Computed values

## disilver dichromate (Ag2Cr2O7) (space group C2/m)
r2SCAN results
distance to the convex hull: 0.0 meV atom⁻¹
cohesive energy (E_coh): 4.35 eV/atom
ρ: 4.53 g/cc
measured: Ag2Cr2O7 (P-1): density 4.77 g/cm³ (triclinic)

## YMn2BC (space group Cm)
r2SCAN results
single-crystal elastic constant C46: -0.1 GPa

## Cu2ZnGeTe3S (space group Cm)
HSE06 results
theoretical minimum direct energy gap: 0.70 eV
theoretical electronic band gap Eg with SOC included: 0.38 eV

## TaO2 (110)/BaTe2 (100)
r2SCAN+rVV10 results
remark: this method failed a lab check: work of separation
work of separation per unit area: 1.27 J/m²

## Ag2FeTeO6 (space group P2_1/c)
HSE06 results
theoretical band-gap energy: 0.00 eV

## TaNi4Pd (space group F-43m), (110) surface plane, outermost layer TaNi2Pd, subsurface 2 Ni and, on the other side, outermost layer 2 Ni, subsurface TaNi2Pd
r2SCAN results
averaged surface energy E_surf: 2.63 J/m²
azimuthally averaged mean surface stress (tensile > 0): 2.3 N/m

## MnPd3 (space group Pm-3m), keeping the MnNi3 lattice
HSE06 results
density of states N(E) averaged over approximately EF ± 0.2 eV: 0.393 states/eV per atom
DOS spin polarization near EF: -52.21 %
highest spin moment of any atom: 4.109 Bohr magnetons
measured: unstrained MnPd3 (phase not stated): ordered moment 4 μB (for Mn, neutron diffraction)

## TiZr2S2Se4 (space group P3m1), at a pressure of 0.5 GPa
r2SCAN+rVV10 results
theoretical direct band gap: 0.262 eV

## SrLaNb2O6 (space group I-42m)
WC results
remark: doubtful: it includes the strain energy of another functional's geometry
enthalpy of formation: -2.90 eV/atom

## Ag2AlIn (space group R3m)
WC results
theoretical band-gap energy: 0.00 eV

## Bi4Si3O12 (100)/CaMoO4 (001)
r2SCAN+rVV10 results
closest atomic contact across the interface: 2.18 angstrom

## BiAuIn4Se8 (space group R3m)
r2SCAN+rVV10 results
bulk modulus B0: 63 GPa